1. CaAl4As4S (space group P3m1): DFT (r2SCAN) density 3.46 g/cm³, cohesive energy 4.05 eV/atom
2. glassy SnO2-ZnO (molar ratio 57:43): r2SCAN+rVV10 (remark: a learned potential made the glass) density 6.356 g/cm³, Young's modulus 122.559 GPa, mean coordination of the cations 5.272, mean bond length 2.042 Å, formation energy -1.705 eV/atom
3. Mg2TeO5 (space group C2/c): DFT (r2SCAN) density 4.80 g/cm³, energy above competing phases 10 meV/atom, cohesive energy 4.60 eV/atom
4. TaCo3Al2 (space group No. 123): DFT-PBEsol density 9.457 g/cm³, mean distance to the nearest neighbour 2.475 Å, lattice constant a 2.780 Å, lattice constant c 9.353 Å, mean distance from the Ta site to its 8 nearest neighbours 2.650 Å
5. glassy SiO2–B2O3 (93 mol% SiO2, 7 mol% B2O3): r2SCAN+rVV10 (remark: a learned potential made the glass) density 2.155 g/cm³, Young's modulus 61.1 GPa, mean coordination of the cations 3.86, mean bond length 1.595 Å, formation energy -2.92 eV/atom
6. Pb2ZrO5 (space group P21/c): r2SCAN+rVV10 density 8.59 g/cm³, energy above competing phases 35 meV/atom, cohesive energy 5.41 eV/atom
7. glassy Al2O3–B2O3 (74 mol% Al2O3, 26 mol% B2O3): r2SCAN+rVV10 (remark: a learned potential made the glass) density 2.928 g/cm³, Young's modulus 144.699 GPa, mean coordination of the cations 4.262, mean bond length 1.731 Å, formation energy -3.033 eV/atom
8. In4Sn4Bi3Sb (space group No. 156): DFT (r2SCAN) density 7.635 g/cm³, mean distance to the nearest neighbour 3.063 Å, lattice constant a 8.801 Å, lattice constant c 5.456 Å, mean distance from Sb to its 6 nearest neighbours 3.063 Å, mean distance from Bi to its 6 nearest neighbours 3.140 Å
9. LiNiBeSi (space group No. 216): r2SCAN+rVV10 density 4.25 g/cm³, energy above competing phases 48 meV/atom, cohesive energy 4.15 eV/atom, states at Fermi level 0.23 per eV per atom
10. amorphous W64Si36: DFT (r2SCAN) (remark: a learned potential made the glass) density 14.131 g/cm³, mean coordination 12.24, mean bond length 2.786 Å, formation energy 0.130 eV/atom
11. BaSr3Ti4O12 (space group No. 160): r2SCAN+rVV10 density 5.38 g/cm³, energy above competing phases 5 meV/atom, cohesive energy 6.59 eV/atom
12. glassy ZnO–WO3–HfO2 (79 mol% ZnO, 16 mol% WO3, 5 mol% HfO2): r2SCAN+rVV10 (remark: a learned potential made the glass) density 6.387 g/cm³, Young's modulus 86.1 GPa, mean coordination of the cations 4.55, mean bond length 1.975 Å, formation energy -1.89 eV/atom